Calculated properties

- Ge6 In1 Te8 (#148): r2SCAN+rVV10 E_hull 107 meV atom⁻¹, cohesive energy of the solid 3.16 eV atom⁻¹, density of states at the Fermi level 0.50 per eV per atom, Sommerfeld constant without mass enhancement 17.5 mJ/(mol K²), theoretical density 5.71 g cm⁻³, DFT+SOC formation energy -0.025 eV atom⁻¹
- Ba-Au-Ga compound BaAu4Ga4 (#87), element: Ba: r2SCAN, harmonic ratio of the frequencies just above and just below the lowest phonon gap in r2SCAN (1 for a gapless spectrum) 1.16, zero-point energy (r2SCAN) 20.0 meV atom⁻¹, S_vib(298 K, r2SCAN) 414.0 J/(mol K), r2SCAN Ba-projected mean phonon frequency ⟨ω⟩ 64 1/cm, mean force constant of Ba (r2SCAN) 38 N/m, square root of the one-axis MSD of barium atoms at 0 K calculated with the r²SCAN functional 0.0488 angstrom
- magnesium zinc selenide MgZnSe2 (#26): r2SCAN+rVV10 CV,m at 50 K 31.2 J/(mol K), CV,m at 100 K 61.2 J/(mol K), CV,m at 200 K 86.0 J/(mol K), CV,m at 298 K 92.8 J/(mol K), CV,m at 600 K 98.0 J/(mol K), CV,m at 1000 K 99.2 J/(mol K)
- barium zinc antimonide Ba3Zn2Sb4 (#12): r2SCAN+rVV10, harmonic upper limit of the r2SCAN phonon spectrum 185 1/cm, S_vib(298 K, r2SCAN) 414.0 J/(mol K), wavenumber of the largest imaginary mode at the r²SCAN level (written as negative, 0 if absent) 0 1/cm, one-dimensional root-mean-square displacement of zinc at 0 K from dispersion-corrected r2SCAN 0.051 angstrom, r2SCAN Zn-projected mean phonon frequency ⟨ω⟩ 116 1/cm, mean force constant of Zn (r2SCAN) 56 N/m
- Ba-Mg-Ir compound BaMg2Ir (#63): r2SCAN E_hull 18 meV atom⁻¹, cohesive energy of the solid 3.44 eV atom⁻¹, density of states at the Fermi level 0.56 per eV per atom, Sommerfeld constant without mass enhancement 5.28 mJ/(mol K²), theoretical density 6.02 g cm⁻³, DFT+SOC formation energy -0.272 eV atom⁻¹
- Cu2 S4 Si1 Sr1 (#121): r2SCAN CV,m at 50 K 60.8 J/(mol K), CV,m at 100 K 112.8 J/(mol K), CV,m at 200 K 160.0 J/(mol K), CV,m at 298 K 178.4 J/(mol K), CV,m at 600 K 193.6 J/(mol K), CV,m at 1000 K 197.6 J/(mol K)
- W-Ir-Co compound WIrCo2 (#63), (001) facet, 8.3 Å thick film: PBEsol+DMFT coefficient of the T-linear term in the electronic heat capacity 23.428 mJ/(mol K²)
- rubidium boride RbB6 (#221): r2SCAN, harmonic, at constant volume harmonic phonon specific heat Cph at 298 K using the r2SCAN functional 102.9 J/(mol K)
- As3 P5 Ta4 (#1): PET-OMAD-S (machine-learned potential) average linear thermal expansion coefficient at 300 K 6.187 ppm/°C, mode-averaged Grüneisen parameter at T = 300 K 1.217, heat capacity at 300 K under constant pressure 270.5 J/(mol K), S(298.15 K) 316.4 J/(mol K)
- Ti3Ta2C4 (C2/m): r2SCAN lattice vibrational entropy at 50 K 6.3 J/(mol K), lattice vibrational entropy at 100 K 30.6 J/(mol K), lattice vibrational entropy at 200 K 91.8 J/(mol K), lattice vibrational entropy at 298 K 148.5 J/(mol K), lattice vibrational entropy at 600 K 278.1 J/(mol K), lattice vibrational entropy at 1000 K 386.1 J/(mol K)
- strontium rhodium antimonide SrRh2Sb2 (#129): r2SCAN E_hull 0.0 meV atom⁻¹, cohesive energy of the solid 4.34 eV atom⁻¹, density of states at the Fermi level 0.50 per eV per atom, Sommerfeld constant without mass enhancement 5.95 mJ/(mol K²), theoretical density 8.06 g cm⁻³
- Ta3Ru (Pm-3n): PBEsol softest optical mode frequency at q = 0 (negative if unstable) 99.41 1/cm, average linear thermal expansion coefficient at 300 K 5.543 ppm/°C, mode-averaged Grüneisen parameter at T = 300 K 1.708, heat capacity at 300 K under constant pressure 97.92 J/(mol K), S(298.15 K) 142.76 J/(mol K)
- PdAuO2 (R-3m): PBEsol+DMFT (remark: doubtful: the result may have an error that comes from the set-up or the analysis) coefficient of the T-linear term in the electronic heat capacity 7.160 mJ/(mol K²)
- yttrium platinum germanide Y3Pt4Ge2 (#12): r2SCAN E_hull 31 meV atom⁻¹, cohesive energy of the solid 5.96 eV atom⁻¹, density of states at the Fermi level 0.43 per eV per atom, Sommerfeld constant without mass enhancement 9.09 mJ/(mol K²), theoretical density 11.11 g cm⁻³, DFT+SOC formation energy -1.178 eV atom⁻¹
- Co (#166): PBEsol+DMFT coefficient of the T-linear term in the electronic heat capacity 24.70 mJ/(mol K²) [lab value: Co (P63/mmc): Sommerfeld coefficient = 4.5 mJ/(mol K²)]
- Cd1 Cu2 S2 Se2 Sn1 (#42): r2SCAN lattice vibrational entropy at 50 K 46.4 J/(mol K), lattice vibrational entropy at 100 K 116.8 J/(mol K), lattice vibrational entropy at 200 K 224.8 J/(mol K), lattice vibrational entropy at 298 K 296.8 J/(mol K), lattice vibrational entropy at 600 K 432.0 J/(mol K), lattice vibrational entropy at 1000 K 532.8 J/(mol K)